Computed values

## Zn2AuHf (space group #216)
r2SCAN meta-GGA results
unscreened plasma energy of free electrons: 5.57 eV
lowest plasmon: 13.71 eV
interband onset: 0.67 eV
plasmonic quality −ε1/ε2 at 633 nm: 0.21
sunlight absorbed by an opaque piece: 45 %
daylight through a 10 nm film: 30 %

## Ba3Be3AsP2H3 (space group R3)
PBE0 results
computed smallest direct gap: 3.338 eV

## NiLuSi3 (space group #65)
r2SCAN meta-GGA results
mean interband ε2 from 800 to 2500 nm: 21

## Ni6InGaN (space group P4/nmm)
r2SCAN meta-GGA results
density: 8.994 g/cm³
mean distance to the nearest neighbour: 2.035 Å
lattice constant a: 5.250 Å
lattice constant c: 7.378 Å

## KNaAl2O9As2 (space group #62), at 300 K
r2SCAN meta-GGA results
lattice thermal conductivity: 1.1 W/(m K)
isotopically pure lattice thermal conductivity: 1.2 W/(m K)
lattice thermal conductivity in 100 nm grains: 1.1 W/(m K)
lattice thermal diffusivity: 0.49 mm²/s
isochoric heat capacity: 2.30 MJ/(m³ K)
heat capacity weighted anharmonic linewidth percent of frequency: 7.0

## AlInB2As4 (space group #121)
r2SCAN meta-GGA results
bulk modulus: 90 GPa

## CeGdSi2I2 (space group P3m1)
HSE06 hybrid DFT results
computed band gap: 0.00 eV

## Ni8Si (space group #139)
DFT (PBEsol) results
bulk modulus: 236 GPa

## CsBrF2 (space group R-3m), +1.5% biaxial strain in the (0001) plane, other dimensions held
DFT (PBEsol) results
lowest optical phonon at the zone centre (negative if imaginary): 55.36 cm⁻¹
mean electronic relative permittivity: 2.700
long-wavelength refractive index (mean over directions): 1.643
birefringence (extraordinary less ordinary index): 0.226

## GaIrCa2N (space group #123)
DFT (PBEsol) results
computed band gap: 0.00 eV

## LaYGaSn (space group Amm2)
HSE06 hybrid DFT results
computed band gap: 0.00 eV

## Ta5TiC6 (space group #12)
PBEsol+DMFT at 600 K with a fixed double counting results
magnetic ions' share of the states at the poorer edge of the gap by DMFT, taken as 0 if there is no gap or a wide band sets it: 0.00 %

## amorphous As0.3Se0.7
r2SCAN+rVV10 results
remark: a learned potential made the glass; this method failed its lab check; its conductivities tend to be low
Allen-Feldman thermal conductivity (100 K): 0.128 W/(m K)
Allen-Feldman thermal conductivity (150 K): 0.136 W/(m K)
Allen-Feldman thermal conductivity (200 K): 0.139 W/(m K)
Allen-Feldman thermal conductivity (250 K): 0.141 W/(m K)
Allen-Feldman thermal conductivity (400 K): 0.143 W/(m K)
Allen-Feldman thermal conductivity (500 K): 0.143 W/(m K)

## Ga4Ir2ZrSc (space group #38)
r2SCAN meta-GGA results
energy of formation: -0.78 eV per atom

## Co3Mn2Ta (space group #65)
r2SCAN meta-GGA results
electrons per atom (filled shells, Ta 5d): 4.1
band centre from the Fermi level (filled shells, Ta 5d): -3.13 eV
electrons per atom (filled shells, Mn 3d): 5.7
band centre from the Fermi level (filled shells, Mn 3d): -2.38 eV
electrons per atom (filled shells, Co 3d): 7.8
band centre from the Fermi level (filled shells, Co 3d): -2.21 eV

## Sc7GeS5 (space group #63)
r2SCAN meta-GGA results
shear modulus: 55 GPa
Young's modulus: 139 GPa

## ZrBrCl (space group R3m), sheet, 3 layers
r2SCAN+D3(BJ) results
cleavage energy: 0.33 J/m²

## Zn3MgCa2Si4 (space group #115)
r2SCAN meta-GGA results
colour CIELAB (L*): 74
colour CIELAB (a*): 2
colour CIELAB (b*): -7
colour CIELAB (C*): 8

## CoTeCl (space group #11)
PBEsol+DMFT results
largest lasting moment of a d shell in the paramagnet: 0.036 μB
largest instantaneous moment of a d shell: 1.356 μB

## Ta2O5 (tantalum pentoxide) (space group #5), holes
HSE06+SOC results
highest power factor over relaxation time (with a coefficient of at least 100 microvolt per K, 300 K): 14 ×10¹⁰ W/(m K² s)

## In3Hg2CdSb3Te3 (space group #8)
r2SCAN meta-GGA results
energy of formation: -0.28 eV per atom

## Y(OH)Se (space group P21/m)
r2SCAN meta-GGA results
volume: 16.8 Å³ per atom

## Pd6Hf5Mg (space group #71)
r2SCAN meta-GGA results
field gradient Vzz (Mg): -0.44 ×10²¹ V/m²
field gradient's asymmetry (Mg): 0.57
quadrupole coupling size (Mg): 2.13 MHz
highest NQR line (Mg): 0.605 MHz

## Ba2CuB2O6 (space group #12)
r2SCAN meta-GGA results
elastic constant (C11): 70.4 GPa
elastic constant (C12): 56.3 GPa
elastic constant (C13): 41.8 GPa
elastic constant (C22): 278 GPa
elastic constant (C23): 63.9 GPa
elastic constant (C33): 131 GPa